[r2SCAN] Sr2AuAl4Si3 (P-4m2, #115): real part of the dielectric function at 633 nm = 0.16, dielectric loss factor ε″ at 633 nm wavelength = 20
[r2SCAN] BaPtZn3 (Imma, #74): real part of the dielectric function at 633 nm = 0.33, dielectric loss factor ε″ at 633 nm wavelength = 12
[r2SCAN] Y3ScAu2 (Pmc21, #26): real part of the dielectric function at 633 nm = -0.82, dielectric loss factor ε″ at 633 nm wavelength = 18
[r2SCAN] Ti2Rh9Pd (P4/mmm, #123): real part of the dielectric function at 633 nm = -14, dielectric loss factor ε″ at 633 nm wavelength = 42
[r2SCAN] Nb3W4Mo4 (C2/m): real part of the dielectric function at 633 nm = -3.0, dielectric loss factor ε″ at 633 nm wavelength = 26
[r2SCAN+rVV10] Ca3Cu2Zn2Bi4 (P-3m1): real part of the dielectric function at 633 nm = 30, dielectric loss factor ε″ at 633 nm wavelength = 22
[r2SCAN] LaY2AlN (P4/mmm): real part of the dielectric function at 633 nm = -2.1, dielectric loss factor ε″ at 633 nm wavelength = 18
[r2SCAN+rVV10] AgSc2InTe4 (Cmcm, #63): real part of the dielectric function at 633 nm = 18, dielectric loss factor ε″ at 633 nm wavelength = 17
[r2SCAN] MgFe4Rh5 (P4/mmm): real part of the dielectric function at 633 nm = 5.0, dielectric loss factor ε″ at 633 nm wavelength = 30
[r2SCAN] Ir2FeGa (I4/mmm): real part of the dielectric function at 633 nm = 16, dielectric loss factor ε″ at 633 nm wavelength = 25
[r2SCAN] Sr4SnBi (P4/mmm, #123): real part of the dielectric function at 633 nm = 9.4, dielectric loss factor ε″ at 633 nm wavelength = 5.7
[r2SCAN] Y5Pd4Au (P4/mmm, #123): real part of the dielectric function at 633 nm = -6.1, dielectric loss factor ε″ at 633 nm wavelength = 6.8
[r2SCAN] SrMgNiGa (R3m, #160): real part of the dielectric function at 633 nm = -1.9, dielectric loss factor ε″ at 633 nm wavelength = 9.4
[r2SCAN] Sc2Zr2Zn (I4/mmm, #139): real part of the dielectric function at 633 nm = -6.3, dielectric loss factor ε″ at 633 nm wavelength = 14
[r2SCAN] MgZn2-type ZrRu2: real part of the dielectric function at 633 nm = -9.9, dielectric loss factor ε″ at 633 nm wavelength = 42
[r2SCAN] NiPd4Pt2 (Cmmm): real part of the dielectric function at 633 nm = -20, dielectric loss factor ε″ at 633 nm wavelength = 20
[r2SCAN] Pt12InSn3 (P4/mmm, #123): real part of the dielectric function at 633 nm = 9.0, dielectric loss factor ε″ at 633 nm wavelength = 45
[r2SCAN] Y4Pd2O (P21/m, #11): real part of the dielectric function at 633 nm = -3.6, dielectric loss factor ε″ at 633 nm wavelength = 9.1
[r2SCAN] Hf3TaC4 (Cmmm, #65): real part of the dielectric function at 633 nm = 7.9, dielectric loss factor ε″ at 633 nm wavelength = 7.8
[r2SCAN] SrMg9Ag3 (C2/m): real part of the dielectric function at 633 nm = -17, dielectric loss factor ε″ at 633 nm wavelength = 12
[r2SCAN] V2WRu (Fm-3m, #225): real part of the dielectric function at 633 nm = 2.7, dielectric loss factor ε″ at 633 nm wavelength = 35
[r2SCAN] Y5Sc3S8 (R-3m, #166): real part of the dielectric function at 633 nm = -6.9, dielectric loss factor ε″ at 633 nm wavelength = 1.9
[r2SCAN] MgCu2Al (P63/mmc, #194): real part of the dielectric function at 633 nm = -4.5, dielectric loss factor ε″ at 633 nm wavelength = 30
[r2SCAN] MgTa2B6 (P6/mmm): real part of the dielectric function at 633 nm = 1.9, dielectric loss factor ε″ at 633 nm wavelength = 23